Calculated properties

With PBEsol, we obtain for Sn2Te2Se (Cmc21) (-1.5% uniaxial strain along [100]) a density of states N(E) averaged over approximately EF ± 0.2 eV of 0.487 states/eV per atom, an elastic strain energy of 0.428 meV atom⁻¹ and an axial stress under uniaxial loading (tensile positive) of -0.392 GPa.